First-principles data

compound & symmetry & method & height of the lowest empty d state above the conduction band bottom from one-shot GW on top of HSE06 [eV] \\
\hline
rock salt MnO & Fm-3m & spin-polarised G0W0@HSE06 & 2.02 \\